DFT results

Compound	Space group	Method	Result
Zr4MnPd	P4/mcc	r2SCAN	4d-projected electron count per Zr site in the occupied bands 3.1; centre of gravity of the occupied Zr 4d states with respect to the Fermi energy -1.38 eV; 3d-projected electron count per Mn site in the occupied bands 5.7; centre of gravity of the occupied Mn 3d states with respect to the Fermi energy -2.57 eV; 4d-projected electron count per Pd site in the occupied bands 9.2; centre of gravity of the occupied Pd 4d states with respect to the Fermi energy -3.96 eV
UH4C8O6	P-1	r²SCAN+rVV10	2p-projected electron count per C site in the occupied bands 2.6; normalized first moment of the occupied C 2p projected density of states about the VBM -4.50 eV; 2p-projected electron count per O site in the occupied bands 4.5; normalized first moment of the occupied O 2p projected density of states about the VBM -3.22 eV
Co2GaAl	P4/mmm	r2SCAN	3d-projected electron count per Co site in the occupied bands 8.0; centre of gravity of the occupied Co 3d states with respect to the Fermi energy -1.83 eV; 4s-projected electron count per Ga site in the occupied bands 1.0; centre of gravity of the occupied Ga 4s states with respect to the Fermi energy -7.80 eV; 4p-projected electron count per Ga site in the occupied bands 2.4; centre of gravity of the occupied Ga 4p states with respect to the Fermi energy -4.55 eV
NiAu2(NH3)2(CN)4	C2/c	r²SCAN+rVV10	2p-projected electron count per N site in the occupied bands 3.9; normalized first moment of the occupied N 2p projected density of states about the VBM -5.37 eV; 1s-projected electron count per H site in the occupied bands 0.4; normalized first moment of the occupied H 1s projected density of states about the VBM -7.77 eV
BaSrFe4O8	Imm2	r²SCAN+U	5p-projected electron count per Ba site in the occupied bands 5.9; normalized first moment of the occupied Ba 5p projected density of states about the VBM -11.00 eV; 3d-projected electron count per Fe site in the occupied bands 5.8; normalized first moment of the occupied Fe 3d projected density of states about the VBM -4.62 eV; 2p-projected electron count per O site in the occupied bands 5.2; normalized first moment of the occupied O 2p projected density of states about the VBM -2.15 eV
Pb2(AsF6)(HF2)F2	P-1	r²SCAN+rVV10	4p-projected electron count per As site in the occupied bands 0.9; normalized first moment of the occupied As 4p projected density of states about the VBM -6.36 eV; 1s-projected electron count per H site in the occupied bands 0.3; normalized first moment of the occupied H 1s projected density of states about the VBM -6.45 eV; 2p-projected electron count per F site in the occupied bands 5.6; normalized first moment of the occupied F 2p projected density of states about the VBM -3.09 eV
Ti3RhP2	P-4m2	r2SCAN	3d-projected electron count per Ti site in the occupied bands 3.0; centre of gravity of the occupied Ti 3d states with respect to the Fermi energy -2.41 eV; 4d-projected electron count per Rh site in the occupied bands 8.3; centre of gravity of the occupied Rh 4d states with respect to the Fermi energy -3.85 eV; 3p-projected electron count per P site in the occupied bands 3.9; centre of gravity of the occupied P 3p states with respect to the Fermi energy -4.76 eV
BaAu2In2	I4/mmm	r2SCAN	5p-projected electron count per In site in the occupied bands 2.3; centre of gravity of the occupied In 5p states with respect to the Fermi energy -3.00 eV
BaPdGa	Pbcm	r2SCAN	4p-projected electron count per Ga site in the occupied bands 2.5; centre of gravity of the occupied Ga 4p states with respect to the Fermi energy -2.49 eV
UV2Al20	Fd-3m	r2SCAN	6d-projected electron count per U site in the occupied bands 3.2; centre of gravity of the occupied U 6d states with respect to the Fermi energy -3.48 eV; 5f-projected electron count per U site in the occupied bands 3.2; centre of gravity of the occupied U 5f states with respect to the Fermi energy -0.65 eV; 3d-projected electron count per V site in the occupied bands 4.3; centre of gravity of the occupied V 3d states with respect to the Fermi energy -2.14 eV
KPrTiO4	P4/nmm	r2SCAN	3p-projected electron count per K site in the occupied bands 6.0; normalized first moment of the occupied K 3p projected density of states about the VBM -11.75 eV; 5d-projected electron count per Pr site in the occupied bands 1.2; normalized first moment of the occupied Pr 5d projected density of states about the VBM -2.01 eV; 3d-projected electron count per Ti site in the occupied bands 2.0; normalized first moment of the occupied Ti 3d projected density of states about the VBM -2.82 eV
Nd2As4O9	P-1	r2SCAN	5d-projected electron count per Nd site in the occupied bands 1.1; normalized first moment of the occupied Nd 5d projected density of states about the VBM -3.38 eV; 4s-projected electron count per As site in the occupied bands 1.3; normalized first moment of the occupied As 4s projected density of states about the VBM -6.95 eV; 4p-projected electron count per As site in the occupied bands 1.8; normalized first moment of the occupied As 4p projected density of states about the VBM -3.75 eV
CaY2MgAu4	R-3m	r2SCAN	4d-projected electron count per Y site in the occupied bands 2.4; centre of gravity of the occupied Y 4d states with respect to the Fermi energy -2.56 eV; 5d-projected electron count per Au site in the occupied bands 9.7; centre of gravity of the occupied Au 5d states with respect to the Fermi energy -4.90 eV
NaBrCl3	P1	r²SCAN+rVV10	4p-projected electron count per Br site in the occupied bands 4.9; normalized first moment of the occupied Br 4p projected density of states about the VBM -2.30 eV; 3p-projected electron count per Cl site in the occupied bands 5.3; normalized first moment of the occupied Cl 3p projected density of states about the VBM -2.24 eV
Ni3TeO6 (trinickel tellurate)	R-3	r²SCAN+U	3d-projected electron count per Ni site in the occupied bands 8.2; normalized first moment of the occupied Ni 3d projected density of states about the VBM -2.55 eV; 5s-projected electron count per Te site in the occupied bands 0.7; normalized first moment of the occupied Te 5s projected density of states about the VBM -9.80 eV; 5p-projected electron count per Te site in the occupied bands 1.2; normalized first moment of the occupied Te 5p projected density of states about the VBM -5.81 eV
InGa5	Immm	r2SCAN	4p-projected electron count per Ga site in the occupied bands 2.0; centre of gravity of the occupied Ga 4p states with respect to the Fermi energy -3.90 eV